Simulation summary

With r2SCAN, we obtain for rhombohedral Mo₂Cr₃Fe [R-3m] (+3% [11-20] uniaxial strain, lateral dimensions fixed) a density of states within about 0.2 eV of the Fermi energy of 1.430 states/eV per atom, an elastic strain energy of 14.23 meV atom⁻¹ and an axial stress under uniaxial loading (tensile positive) of 11.59 GPa.